DFT results

Calculations on CrSbS2 (space group R-3m, #166) with r2SCAN yield an EFG V_zz (Cr) of 1.14 ×10²¹ V/m², an EFG asymmetry parameter η at the Cr site of 0.00, an absolute value of eQV_zz/h at the chromium nucleus of 4.12 MHz, a max. NQR freq. (Cr) of 2.06 MHz, an EFG V_zz (Sb) of 27.2 ×10²¹ V/m² and an EFG asymmetry parameter η at the Sb site of 0.00. Calculations on GdZnGe (space group P63/mmc, #194) with r2SCAN yield an EFG V_zz (Zn) of 2.37 ×10²¹ V/m², an EFG asymmetry parameter η at the Zn site of 0.03, an absolute value of eQV_zz/h at the zinc nucleus of 7.00 MHz, a max. NQR freq. (Zn) of 2.10 MHz, an EFG V_zz (Ge) of -3.01 ×10²¹ V/m² and an EFG asymmetry parameter η at the Ge site of 0.03. With r2SCAN, we obtain for Y4Ga2N (space group I4/mmm, #139) an EFG V_zz (Ga) of 0.16 ×10²¹ V/m², an EFG asymmetry parameter η at the Ga site of 0.00, an absolute value of eQV_zz/h at the gallium nucleus of 0.679 MHz, a max. NQR freq. (Ga) of 0.339 MHz, an EFG V_zz (N) of 3.75 ×10²¹ V/m² and an EFG asymmetry parameter η at the N site of 0.00. Calculations on Ca2Au3Ga6 (space group P-62m) with r2SCAN yield an EFG V_zz (Ca) of -0.57 ×10²¹ V/m², an EFG asymmetry parameter η at the Ca site of 0.00, an absolute value of eQV_zz/h at the calcium nucleus of 0.560 MHz and a max. NQR freq. (Ca) of 0.120 MHz.